First-principles data

| Compound | Symmetry | Method | Remark | Enthalpy of mixing ΔH_mix from the R3 end members Nb3WO6 and Ta3WO6 [meV per atom] |
|---|---|---|---|---|
| TaNb2WO6 | R3 | r²SCAN+D3(BJ)-ATM | doubtful: the cell and its end members may not have kept one structure | -1.778 |